DFT results

crystal; case; functional; remark; most negative thermodynamically stable charge state [e]
baddeleyite (zirconium dioxide); substitutional Ti on the Zr site paired with substitutional Y on the Zr site (TiZr–YZr); HSE06; shallow levels aren't counted; -2